Calculated properties

rhombohedral Nb2Mo3 (R-3m) by PBEsol → unit-cell volume (hexagonal axes, 15 atoms) 241.8 Å³
cubic Ba2MnUO6 (Fm-3m) by r2SCAN+U → unit-cell volume 610.8 Å³, number of formula units Z 4